Cs4HgP2S8 (P-1)
functional: r2SCAN+rVV10 shifted to the HSE06 gap
static refractive index n(0): 2.04
high-frequency dielectric constant: 4.18
n at 589 nm: 2.12
zero-frequency electronic birefringence Δn(0): 0.170
refractive-index anisotropy at 589 nm: 0.207
Abbe no.: 18

Sr(VO)2(AsO4)2 (P212121)
functional: r2SCAN+U
Pugh ratio (K/G): 1.79
longitudinal speed of sound: 5.97 km/s
shear sound velocity: 3.38 km/s
average sound velocity: 3.76 km/s
TD: 475 K
minimum lattice thermal conductivity: 1.3 W/(m K)

Pb7SnTe8 (Fm-3m), XPS Sn 3d signal, reference: white tin, in space group 141
functional: r2SCAN meta-GGA
binding energy EB (E_VBM = 0): 485.70 eV
core-level binding energy shift: 0.80 eV
initial-state core-level shift: 0.23 eV
core-hole screening contribution to the binding energy shift: 0.57 eV

Ca3GaN3 (P63/m), free holes
functional: HSE06 + spin-orbit coupling
maximum PF/τ at room temperature: 17 ×10¹⁰ W/(m K² s)
maximum PF/τ at 600 K: 31 ×10¹⁰ W/(m K² s)
maximum PF/τ at 900 K: 40 ×10¹⁰ W/(m K² s)

defect pyrochlore KNbO3, Hf_Nb, on 1 of 8 sublattice sites
functional: optB88-vdW
total spin magnetic moment of the cell: 0.996 Bohr magnetons
largest on-site spin moment: 0.062 Bohr magnetons

ZnGe2P2 (F222)
functional: r2SCAN+rVV10
calculated Eg: 0.47 eV

RbY(SeO3)Cl2 (P-1), mobile electrons
functional: r2SCAN + spin-orbit coupling
remark: The electrons are so heavy that they may hop rather than move in bands, which the calculation assumes
Seebeck coefficient (1e+18 cm⁻³ doping, 900 K): -810 uV/K
Seebeck coefficient (1e+19 cm⁻³ doping, 900 K): -612 uV/K
Seebeck coefficient (1e+20 cm⁻³ doping, 900 K): -413 uV/K
Seebeck coefficient (1e+21 cm⁻³ doping, 900 K): -209 uV/K

CaS2C2O6F6 (R-3), +2.4% biaxial strain in the (0001) plane, other dimensions held
functional: GW (G₀W₀@HSE06)
calculated Eg: 10.59 eV

MnPO4 (Cmcm)
functional: r2SCAN+U
mean atomic volume: 10.8 A^3/atom

TaMoIr10 (C2/m)
functional: DFT (PBEsol)
K0: 365 GPa

ZrTaC2 (P4mm)
functional: r2SCAN meta-GGA
volumetric mass density: 10.25 g/cc
mean nearest-neighbor separation: 2.245 Å
a-axis length: 3.240 Å
cell parameter along the c axis: 13.72 Å
mean distance d_avg of the 6 nearest atoms from the Zr site: 2.306 Å

NiNbO3 (P-1)
functional: r2SCAN+U
mean atomic volume: 10.9 A^3/atom